Computed values

Ta5C3P2 [No. 166]
functional: HSE06
conventional cell volume (hexagonal axes): 383.4 Å³
number of formula units Z: 3
volume per atom: 12.78 Å³

Al2PN [No. 123]
functional: HSE06
conventional cell volume (4 atoms): 49.28 Å³
volume per atom: 12.32 Å³

RhAsP [P21]
functional: r2SCAN
conventional cell volume (Z = 4): 195.1 Å³

AlZn2AgTe4 [No. 82]
functional: r2SCAN+rVV10
conventional cell volume (Z = 2): 466.2 Å³
volume per atom: 29.14 Å³

Ir3LaBa2O12 [No. 166]
functional: r2SCAN
conventional cell volume (hexagonal axes): 751.1 Å³
number of formula units Z: 3

Lu2GaAlO6 [R3]
functional: PBE
conventional cell volume (hexagonal axes): 331.6 Å³
number of atoms in the cell: 30

AgZnCsS2 [No. 67]
functional: PBEsol
conventional cell volume: 509.9 Å³
number of formula units Z: 4
volume per atom: 25.50 Å³

CrP2O7 [No. 14]
functional: r2SCAN+U
conventional cell volume (40 atoms): 500.0 Å³

hexagonal TiZnO3
functional: PBE0
conventional cell volume (hexagonal axes): 309.0 Å³
number of formula units Z: 6

Y2SiSe [R-3m]
functional: r2SCAN-L
conventional cell volume (hexagonal axes, 12 atoms): 296.2 Å³
volume per atom: 24.68 Å³

PbZn3S3Te [R3m]
functional: r2SCAN
conventional cell volume (hexagonal axes): 582.2 Å³
number of atoms in the cell: 24
volume per atom: 24.26 Å³

Os2SrO6 [No. 162]
functional: r2SCAN
conventional cell volume: 126.2 Å³
number of atoms in the cell: 9